Computed values

| formula | space group | system | functional | remark | net magnetization [μB/atom] |
|---|---|---|---|---|---|
| YZnAl | C2/m | - | r²SCAN | - | 0.1 |
| TiCr$_2$B$_2$ | I4/mmm, No. 139 | - | r²SCAN | - | 0.0 |
| LiCaGdS$_3$ | C2/m, No. 12 | - | r²SCAN | - | 0.0 |
| BiCuF$_6$ | Fm$\bar{3}$m, No. 225 | - | r²SCAN | - | 0.0 |
| Sm$_2$RhGe$_2$ | C2/m, No. 12 | - | r²SCAN | 4f moments left out | 0.0 |
| Co$_3$MgC | Pm$\bar{3}$m, No. 221 | with the lattice vectors of Co$_3$ZnC | HSE | - | 1.0 |
| MoRh$_2$Al$_8$ | Immm, No. 71 | - | r²SCAN | - | 0.1 |
| Ru2CeSi2 | I4/mmm, no. 139 | - | GGA-PBEsol | in its own antiferromagnetic order | 0.0 |
| Nb$_5$S$_4$ | I4/m, No. 87 | - | r²SCAN | - | 0.0 |
| Cu6AlO8Cl | R-3m | - | r²SCAN | - | 0.2 |
| TaMnFeAl | F$\bar{4}$3m, No. 216 | - | r²SCAN | - | 1.2 |
| Fe$_8$Al$_3$ | R$\bar{3}$m, No. 166 | - | r²SCAN | - | 1.8 |
| Ti$_4$GeSi$_7$ | I2$_1$2$_1$2$_1$, No. 24 | - | r²SCAN | - | 0.0 |
| TaI$_2$Cl$_2$ | Immm, No. 71 | - | r2SCAN+rVV10 | - | 0.0 |
| tetracalcium phosphate (Ca$_4$O(PO$_4$)$_2$) | - | - | r²SCAN | - | 0.0 |
| FeCo$_6$ | R$\bar{3}$m, No. 166 | - | r²SCAN | - | 2.1 |